DFT results

| Formula | Symmetry | System | Theory | Result |
|---|---|---|---|---|
| BeCN2 | I-4m2 | interstitial N | HSE06 hybrid DFT | transition level above valence band (-2/-3) 3.95 eV; transition level below conduction band (-2/-3) 1.06 eV |
| tetragonal TaRu3Ga2 | P4/mmm, no. 123 | - | r2SCAN meta-GGA | absorption of a small sphere in water (400 to 700 nm) 8.0 μm²/μm³; absorption of a small sphere in water (700 to 1350 nm) 5.3 μm²/μm³ |
| rhombohedral AgMnTe3 | R-3, no. 148 | - | r2SCAN+rVV10 | states at the Fermi level 0.52 per eV per atom |
| hexagonal Zr3NiIr2Zn3 | P-62m, no. 189 | - | r2SCAN meta-GGA | electrons per atom (filled shells, Zr 4d) 3.2; band centre from the Fermi level (filled shells, Zr 4d) -2.64 eV; electrons per atom (filled shells, Ni 3d) 9.0; band centre from the Fermi level (filled shells, Ni 3d) -1.78 eV; electrons per atom (filled shells, Ir 5d) 8.1; band centre from the Fermi level (filled shells, Ir 5d) -3.15 eV |